First-principles data

The (12-1) surface plane of Ca₂MnTaO₆ (#11) (top layer half a layer of O, then half a layer of O and 2 O, from the bulk band edges) was studied in r²SCAN+U, where its surface electron affinity χ equals 4.98 eV.
MgCdS₂ (#115) was studied in GGA-PBEsol, where its max. Γ phonon freq. (computed cell) equals 341.0 cm⁻¹ and its E_mix (ref. MgS and CdS, both F-43m) equals -0.184 meV per atom.
LaYCo₂ (#38) was studied in GGA-PBEsol, where its D(E) averaged from about 0.4 eV below to about 0.4 eV above EF equals 0.767 states/eV per atom, its spin polarisation of the electronic states near the Fermi level equals -7.28 %, its max. Γ phonon freq. (computed cell) equals 291.1 cm⁻¹, its max. atomic spin moment ms equals 0.709 μB and its E_mix (ref. LaCo and YCo, both P63/mmc) equals 17.20 meV per atom.
Within r²SCAN, Sc2Zn2Ga3 (Cmcm) is found to have a principal component of the electric field gradient at the zinc site of -2.72 ×10²¹ V/m², an asymmetry parameter of the electric field gradient at Zn of 0.56, a magnitude of the Zn quadrupole coupling constant of 8.03 MHz and a highest Zn NQR frequency of 2.28 MHz.
PbGa2UCl8 (P2/m) was studied in r²SCAN+rVV10 shifted to the HSE06 gap, where its theoretical absorption threshold measured from the band-gap energy equals 0.41 eV, its photon energy at which the direct absorption coefficient reaches 10 μm⁻¹ equals 4.86 eV, its coefficient of direct absorption for 589 nm light equals 0.00 per μm and its ideal solar conversion efficiency of a 0.5 micron thick PV cell without phonon-assisted absorption equals 5.4 %.
Within r²SCAN, the (0001) surface of MnPtAl (P63/mmc) (ending in Mn over PtAl) is found to have a WF of 3.22 eV.
Within WC, BaSrSeTe (R3m) is found to have an E_form of -2.04 eV per atom.
Within r²SCAN+rVV10, Zn(0001) on ZrN(110) (rock salt structure) is found to have an interface separation energy of 2.31 J/m^2, a metal–substrate work of adhesion Wa (not exceeding 2σ_metal) of 1.15 J/m^2, an equilibrium wetting angle θeq of 0 degrees and an interfacial separation of 2.31 Å.
Within B3LYP, RbPb₂Cl₅ (#14) is found to have an E_form of -1.55 eV per atom.
Within GGA-PBEsol, the (011) surface plane of ErRh₃Be₂ (#74) is found to have a surface energy σ of 2.10 J/m^2.
Co₂Ni₂Pt₅ (#12) was studied in r²SCAN, where its net magnetization equals 0.75 T and its spin polarization at the Fermi level equals -63 %.
Within r²SCAN, YInGaSn (#47) is found to have a colour parameter L* of 87, an a* value of -1, a colour coordinate b* of 1 and a CIELAB chroma C* of 2.
Within GGA-PBEsol, CaNbNO₂ (#99) (remark: doubtful: two programs disagree under PBEsol) is found to have a direction-averaged CLTE at 300 K of 2.519 ppm/°C.
AgCuS (#63) was studied in HSE, where its electronic dielectric constant equals 7.61, its refraction index equals 2.76, its linear birefringence equals 0.156, its normal-incidence reflectance below the band gap equals 0.219 and its electronic polarizability equals 9.03 Å³ per formula unit.
NbTiMoS₆ (#156) was studied in rev-vdW-DF2, where its mean atomic volume equals 18.5 Å³ per atom.
Within r²SCAN+rVV10 shifted to the HSE06 gap, C₁₂H₁₅N₃O (#2) is found to have a long-wavelength refractive index of 1.73, an electronic dielectric constant of 2.98, a n(589 nm) of 1.76, a long-wavelength birefringence of 0.094, a double refraction for 589 nm light of 0.098 and an Abbe coefficient of 28.